H2Cu3O2F4 (No. 14), N_{O} defect, 1 out of 8
functional: r2SCAN+rVV10
remark: not the ground state
total spin moment m_s of the cell: 11 Bohr magnetons
highest spin magnetic moment among all atomic sites: 0.762 Bohr magnetons

CaMg6ZnO8 (No. 123), neutral Vac_{Mg} defect (site 1 of 3), 32 atoms per supercell
functional: SCAN
remark: doubtful: the moment doesn't fit the electron count, so bands are partly filled on this k-mesh
total spin moment m_s of the cell: 1.778 Bohr magnetons
highest spin magnetic moment among all atomic sites: 0.235 Bohr magnetons

chalcopyrite MgSiP2, Rh_{Si} defect, 1 out of 10
functional: r²SCAN
total spin moment m_s of the cell: 0.999 Bohr magnetons
highest spin magnetic moment among all atomic sites: 0.336 Bohr magnetons

wurtzite MgTe, Fe_{Mg} defect, 1 out of 24
functional: LDA
total spin moment m_s of the cell: 3.998 Bohr magnetons
highest spin magnetic moment among all atomic sites: 3.194 Bohr magnetons

YSc2N3 (No. 59), C_{N} defect (next to 4 Sc and 2 Y), dopant: C, 8.33%
functional: PBEsol
remark: doubtful
total spin moment m_s of the cell: 0.273 Bohr magnetons
highest spin magnetic moment among all atomic sites: 0.099 Bohr magnetons

Ca2PtO4 (No. 55), N_{O} defect (next to 2 Pt), 1 out of 16
functional: GAM
total spin moment m_s of the cell: 0.999 Bohr magnetons
highest spin magnetic moment among all atomic sites: 0.481 Bohr magnetons

johachidolite (CaAlB3O7), neutral Vac_{Ca} defect, 48 atoms per supercell
functional: LDA
total spin moment m_s of the cell: 2 Bohr magnetons
highest spin magnetic moment among all atomic sites: 0.242 Bohr magnetons

Ba3HfTi2O9 (No. 164), Ga_{Ti} defect, 1 out of 6
functional: SCAN+rVV10
remark: doubtful
total spin moment m_s of the cell: 1 Bohr magnetons

2H-CuAlO2 (No. 194), Ru_{Al} defect, dopant: Ru, 12.5%
functional: PBEsol
total spin moment m_s of the cell: 1 Bohr magnetons
highest spin magnetic moment among all atomic sites: 0.618 Bohr magnetons

α-cristobalite GeO2 (No. 92), W_{Ge} defect, 1 out of 8
functional: OFR2
total spin moment m_s of the cell: 1.926 Bohr magnetons
highest spin magnetic moment among all atomic sites: 1.343 Bohr magnetons

RbLi2InCl6 (No. 148), neutral H_{i} defect, 30 atoms per supercell
functional: PBEsol
total spin moment m_s of the cell: 1 Bohr magnetons
highest spin magnetic moment among all atomic sites: 0.300 Bohr magnetons

CsCO3 (No. 167), neutral Vac_{C} defect, 40 atoms per supercell
functional: MGGAC
remark: doubtful: the moment doesn't fit the electron count, so bands are partly filled on this k-mesh
total spin moment m_s of the cell: 4.723 Bohr magnetons
highest spin magnetic moment among all atomic sites: 0.281 Bohr magnetons

Fr2NaTlF6 (Fm-3m), neutral Fr vacancy, 40-atom cell
functional: TASK
total spin moment m_s of the cell: 0.999 Bohr magnetons

Ba2P7I (No. 11), Se_{P} defect (site 5 of 5), 1 out of 28
functional: PBEsol+D3(BJ)
total spin moment m_s of the cell: 1.001 Bohr magnetons
highest spin magnetic moment among all atomic sites: 0.145 Bohr magnetons

Zn2BiSbO6 (No. 148), N_{O} defect, 1 out of 18
functional: PBEsol
remark: doubtful
total spin moment m_s of the cell: 0.412 Bohr magnetons
highest spin magnetic moment among all atomic sites: 0.102 Bohr magnetons

La4N2Se3 (No. 15), Sb_{Se} defect (14-fold site), 1 out of 12
functional: r2SCAN+D4
total spin moment m_s of the cell: 1 Bohr magnetons
highest spin magnetic moment among all atomic sites: 0.456 Bohr magnetons

tetragonal perovskite BaTiO3, Mg_{Ti} defect, dopant: Mg, 12.5%
functional: r²SCAN
total spin moment m_s of the cell: 2 Bohr magnetons
highest spin magnetic moment among all atomic sites: 0.212 Bohr magnetons

GeSe2 (No. 122), Sc_{Ge} defect, 1 out of 10
functional: PBEsol
remark: doubtful: the moment doesn't fit the electron count, so bands are partly filled on this k-mesh
total spin moment m_s of the cell: 0.783 Bohr magnetons
highest spin magnetic moment among all atomic sites: 0.028 Bohr magnetons

Cd4HgZn2S7 (No. 8), Sb_{S} defect (site 3 of 7), 1 out of 21
functional: PBEsol
total spin moment m_s of the cell: 1 Bohr magnetons
highest spin magnetic moment among all atomic sites: 0.226 Bohr magnetons

Mn2CoAl (No. 216), Cu_{Co} defect, dopant: Cu, 25%
functional: r²SCAN
total spin moment m_s of the cell: 34 Bohr magnetons
highest spin magnetic moment among all atomic sites: 3.899 Bohr magnetons

cinnabar (HgS), Re_{Hg} defect, 1 out of 12
functional: vdW-DF-cx
total spin moment m_s of the cell: 1.074 Bohr magnetons
highest spin magnetic moment among all atomic sites: 0.795 Bohr magnetons

beta-InSe, Co_{In} defect, 1 out of 16
functional: PBEsol+SOC
total spin moment m_s of the cell: 2.008 Bohr magnetons
highest spin magnetic moment among all atomic sites: 1.893 Bohr magnetons
maximum absolute m_orb over all atomic sites: 0.192 Bohr magnetons

YBiCl6 (No. 5), Se_{Cl} defect (site 2 of 3), 1 out of 24
functional: vdW-DF-C09
total spin moment m_s of the cell: 1 Bohr magnetons
highest spin magnetic moment among all atomic sites: 0.818 Bohr magnetons

Li10N3Br (No. 187), neutral Vac_{Li} defect (12-fold site), 28 atoms per supercell
functional: optB88-vdW+SOC
total spin moment m_s of the cell: 1 Bohr magnetons
highest spin magnetic moment among all atomic sites: 0.301 Bohr magnetons
maximum absolute m_orb over all atomic sites: 0.001 Bohr magnetons